Computed values

[r²SCAN+U] lithium neptunium tin bromide LiNpSn2Br8 (space group P2/m): magnetic moment per formula unit = 4.00 μB
[r²SCAN] cerium platinum arsenide Ce2PtAs2 (space group P63/mmc): total magnetic moment per formula unit = 0.00 μB
[r²SCAN] zinc chromium aluminum oxide Zn3CrAlO6 (space group R3m) (remark: another spin order may be lower): magnetic moment = 3.01 μB per formula unit
[r²SCAN+rVV10] titanium nickel arsenide TiNi2As2 (space group P-3m1) (remark: the magnetic order is undecided): total spin moment = 0.36 μB per formula unit